BaS3 in P-421m, #113 / r2SCAN meta-GGA / unit cell volume (8 atoms) 201.5 Å³
MgCd3S4 in P-43m / PET-OMat-S (machine-learned potential) / unit cell volume 202.8 Å³ / number of atoms in the cell 8
AlBiO3 in R3m, #160 / MACE-MPA-0+D3(BJ) (machine-learned potential) / unit cell volume (hexagonal axes, Z = 3) 170.7 Å³
Na2O3Ti in Cmcm, #63 / r2SCAN meta-GGA / unit cell volume 304.8 Å³ / number of formula units Z 4 / volume per atom 12.70 Å³